{"compound": "C13H14O2S2", "space_group": "P-1", "method": "r²SCAN+rVV10", "conventional cell volume (62 atoms) [Å³]": 602.6, "volume per atom [Å³]": 9.720}
{"compound": "CdZnBa", "space_group": "C2/m", "method": "PET-OMat-S (machine-learned potential)", "conventional cell volume (Z = 4) [Å³]": 362.2}
{"compound": "MgAgAs-type NiErSb", "method": "PBE+U", "unit-cell volume [Å³]": 252.0, "number of atoms in the cell": 12}
{"compound": "BeAg2GeSe4", "space_group": "I-4", "method": "r2SCAN meta-GGA", "volume of the unit cell (16 atoms) [Å³]": 368.2, "volume per atom [Å³]": 23.01}
{"compound": "GeO2 (germanium(IV) oxide)", "space_group": "C2", "method": "DFT (PBE)", "cell volume V (Z = 8) [Å³]": 482.7, "volume per atom [Å³]": 20.11}
{"compound": "TiHfZr2O8", "space_group": "P1", "method": "r2SCAN meta-GGA", "volume of the conventional unit cell [Å³]": 136.4, "number of formula units Z": 1}
{"compound": "Ni2PdCoFe4", "space_group": "I4/mmm", "method": "DFT (PBEsol)", "cell volume V (Z = 2) [Å³]": 182.6, "volume per atom [Å³]": 11.41}
{"compound": "Sn7Ir5", "space_group": "I4mm", "method": "PET-MAD-S 1.6 (machine-learned potential)", "unit cell volume [Å³]": 478.9, "number of formula units Z": 2}
{"compound": "NaLi2NpBr8", "space_group": "P-1", "method": "r²SCAN+U", "volume of the conventional unit cell [Å³]": 377.8, "number of formula units Z": 1, "volume per atom [Å³]": 31.48}
{"compound": "ZrNbN2", "space_group": "P4/mmm", "method": "r2SCAN meta-GGA", "volume of the unit cell [Å³]": 45.53, "number of formula units Z": 1}
{"compound": "Pd3Zr", "space_group": "Pm-3m", "method": "r2SCAN meta-GGA", "unit-cell volume (Z = 1) [Å³]": 63.92}
{"compound": "CaGa2P2O7", "space_group": "R32", "method": "DFT-LDA", "volume of the unit cell (hexagonal axes) [Å³]": 509.4, "number of atoms in the cell": 36}
{"compound": "MoWTaAs3", "space_group": "R3", "method": "HISS+SOC", "conventional cell volume (hexagonal axes) [Å³]": 289.6, "number of formula units Z": 3}
{"compound": "Al2InAs3", "space_group": "Cm", "method": "DFT (PBEsol)", "cell volume [Å³]": 293.7, "number of atoms in the cell": 12}
{"compound": "Mo3Cr3Si2", "space_group": "R-3", "method": "DFT (PBEsol)", "cell volume (hexagonal axes, 48 atoms) [Å³]": 614.6, "volume per atom [Å³]": 12.80}
{"compound": "CaPbO3", "space_group": "C2/m", "method": "r2SCAN meta-GGA", "cell volume (Z = 4) [Å³]": 305.7, "volume per atom [Å³]": 15.28}
{"compound": "Ag2CaGe2", "space_group": "I4/mmm", "method": "PET-OMAD-S (machine-learned potential)", "cell volume (10 atoms) [Å³]": 198.1}
{"compound": "Ge3As2Se3", "space_group": "P1", "method": "r²SCAN+rVV10", "cell volume [Å³]": 619.0, "number of formula units Z": 3}
{"compound": "FePO3", "space_group": "R3m", "method": "CHGNet 0.3.0 (machine-learned potential)", "remark": "doubtful: it relaxed to a cell whose proportions differ from the given one's by over 8%", "conventional cell volume (hexagonal axes) [Å³]": 239.2, "number of atoms in the cell": 15, "volume per atom [Å³]": 15.94}
{"compound": "InCoTlCl6", "space_group": "C2", "method": "r²SCAN+U+rVV10", "unit cell volume [Å³]": 500.6, "number of atoms in the cell": 18}
{"compound": "PtCo8", "space_group": "I4/mmm", "method": "r2SCAN meta-GGA", "unit-cell volume [Å³]": 206.1, "number of formula units Z": 2}
{"compound": "KBa2SnSbH2(CN2)", "space_group": "P3m1", "method": "r²SCAN+rVV10", "cell volume (10 atoms) [Å³]": 254.5, "volume per atom [Å³]": 25.45}
{"compound": "NiRhMnSi", "space_group": "F-43m", "method": "r2SCAN meta-GGA", "cell volume (Z = 4) [Å³]": 199.0}
{"compound": "Al3RhLa3Si2", "space_group": "P-62m", "method": "r2SCAN meta-GGA", "unit-cell volume (Z = 1) [Å³]": 199.2}